Simulation summary

## Ti6Nb7Mo3Cu2 (P4mm, No. 99)
PET-MAD, harmonic, at constant volume, on a structure that the potential relaxed and DFT didn't results
harmonic phonon heat capacity at 298 K calculated with a machine-learned potential: 427 J/(mol K)

## WTeO6 (P21/c, No. 14), element: Te
a learned potential, harmonic, at constant volume, on a structure that the potential relaxed and DFT didn't results
harmonic phonon heat capacity at 298 K calculated with a machine-learned potential: 142.4 J/(mol K)